Calculated properties

crystal	space group	functional	remark	result
ZnAl<sub>2</sub>GeN<sub>4</sub>	I-42m	DFT (r2SCAN)	-	volume of the conventional unit cell (Z = 2) 173.6 Å³
cubic niobium-tin	-	SevenNet-l3i5 (machine-learned potential)	-	unit cell volume (Z = 2) 151.7 Å³; volume per atom 18.96 Å³
LaTlTe2	R-3m	DFT (r2SCAN)	-	unit cell volume (hexagonal axes) 459.7 Å³; number of formula units Z 3; volume per atom 38.31 Å³
HfZrTa<sub>2</sub>Si<sub>2</sub>	Fmm2	hybrid DFT (HSE06)	-	unit-cell volume 413.4 Å³; number of formula units Z 4
Xe	Fm-3m	r2SCAN+D3(BJ)	doubtful: two programs disagree under rVV10	conventional cell volume 245.1 Å³; number of atoms in the cell 4
CuFeSc2O5	P63/mmc	r2SCAN+U	-	conventional cell volume 216.4 Å³; number of atoms in the cell 18
IrRhHgGa	F-43m	vdW-DF2	-	unit cell volume 282.9 Å³; number of formula units Z 4; volume per atom 17.68 Å³
Sc<sub>4</sub>GeSe<sub>3</sub>	Cmmm	HISS	-	unit cell volume (Z = 2) 326.4 Å³; volume per atom 20.40 Å³
Tl<sub>2</sub>MgF<sub>4</sub>	I4/mmm	r2SCAN+rVV10	-	cell volume (14 atoms) 222.5 Å³; volume per atom 15.89 Å³
CdSn<sub>3</sub>O<sub>4</sub>	Pmm2	PBE+D3	-	unit cell volume (Z = 1) 148.7 Å³
Ru2SnPb3	Fmm2	SevenNet-l3i5 (machine-learned potential)	-	cell volume (24 atoms) 530.9 Å³
rock-salt hafnium nitride	-	DFT (PBEsol)	-	volume of the unit cell (Z = 4) 90.53 Å³; volume per atom 11.32 Å³
RbBeP	P6<sub>3</sub>/mmc	revTPSS	-	unit cell volume 134.6 Å³; number of atoms in the cell 6
BaZn3Ga	I4mm	DFT (r2SCAN)	-	cell volume V 219.1 Å³; number of formula units Z 2
Cd<sub>2</sub>HgS<sub>3</sub>	P3m1	PET-OMat-S+D3(BJ) (machine-learned potential)	-	volume of the conventional unit cell 152.6 Å³; number of atoms in the cell 6; volume per atom 25.44 Å³
trigonal selenium	P3<sub>2</sub>21	MACE-MPA-0+D3(BJ) (machine-learned potential)	doubtful: it relaxed to a cell whose proportions differ from the given one's by over 8%	cell volume (3 atoms) 86.17 Å³
Ti5Mo3	Pmm2	r2SCAN+rVV10	-	unit cell volume (8 atoms) 129.6 Å³
Co<sub>3</sub>Ru	P-6m2	DFT (r2SCAN)	-	unit cell volume (4 atoms) 46.28 Å³
MgZr2In	I4/mmm	PET-OMat-S (machine-learned potential)	-	cell volume V 175.2 Å³; number of formula units Z 2
CaLa<sub>2</sub>Ag<sub>6</sub>	P6/mmm	DFT (PBEsol)	-	unit-cell volume (9 atoms) 207.8 Å³
SrGaF	Cmcm	DFT (r2SCAN)	-	unit cell volume 261.2 Å³; number of formula units Z 4
Al<sub>2</sub>B<sub>2</sub>PN<sub>3</sub>	Imm2	PBE+D3(BJ)	-	volume of the conventional unit cell (Z = 4) 370.7 Å³
NbO<sub>2</sub>At	Cmcm	r2SCAN+D3(BJ)	-	unit cell volume (16 atoms) 317.4 Å³
PdSnAs2	C2/m	DFT (r2SCAN)	-	unit cell volume 166.2 Å³; number of atoms in the cell 8
t-zirconia	-	DFT (PBEsol)	-	unit cell volume (6 atoms) 66.06 Å³
molybdenum digermanide	P6<sub>2</sub>22	DFT (PBEsol)	-	cell volume 133.7 Å³; number of formula units Z 3
Si<sub>4</sub>C<sub>3</sub>Ge	Cm	MACE-MPA-0 (machine-learned potential)	-	unit cell volume (16 atoms) 206.5 Å³
BaLa<sub>5</sub>Se<sub>8</sub>	I-4	DFT (r2SCAN)	-	unit-cell volume 779.5 Å³; number of atoms in the cell 28; volume per atom 27.84 Å³
MnNi2P2	Fmmm	r2SCAN+rVV10	-	volume of the unit cell (Z = 4) 252.2 Å³; volume per atom 12.61 Å³
Ba<sub>2</sub>CuGe<sub>2</sub>O<sub>7</sub>	P-42<sub>1</sub>m	r2SCAN+U	-	volume of the conventional unit cell 392.9 Å³; number of formula units Z 2; volume per atom 16.37 Å³
TiPtNiCd	I-4m2	MACE-MPA-0 (machine-learned potential)	-	unit cell volume (8 atoms) 123.0 Å³
Sr<sub>2</sub>GdAu<sub>2</sub>	Pnnm	PBE+U	-	cell volume V (20 atoms) 608.4 Å³; volume per atom 30.42 Å³